Calculated properties

Calculations on Rb2NaMoCl6 in Fm-3m, cubic with r2SCAN+U+rVV10 yield a mean-field critical temperature of 5.5 K, a Curie–Weiss temperature of -17 K, a spin wave (SW) bandwidth WSW of 1.9 meV and a maximum spin-wave velocity of 1.5 km/s.
Calculations on CsMnH3 in P63/mmc with r²SCAN (remark: With all its spins parallel, the crystal lies 64 meV per spin above this order in r2SCAN, which is far less than in the model. So its spins don't follow the model, and none of these values can be relied on) yield a mean-field critical temperature of 736 K and a Curie–Weiss temperature of -749 K.
Calculations on LaMnInSe3 in Cmcm with r²SCAN yield a mean-field critical temperature of 164 K, a Curie–Weiss temperature of -229 K, a spin wave (SW) bandwidth WSW of 20 meV and a maximum spin-wave velocity of 13 km/s.
Calculations on ZnInMoO4 in Imma, orthorhombic with r²SCAN yield a mean-field critical temperature of 779 K and a Curie–Weiss temperature of -665 K.
With r²SCAN, we obtain for KBaFeO3 in Cmce, orthorhombic a mean-field critical temperature of 826 K, a Curie–Weiss temperature of -826 K, a spin wave (SW) bandwidth WSW of 90 meV and a maximum spin-wave velocity of 39 km/s.
Calculations on ZrVO4 in I4_1/a, tetragonal with r2SCAN+U yield a mean-field critical temperature of 21 K and a Curie–Weiss temperature of 21 K.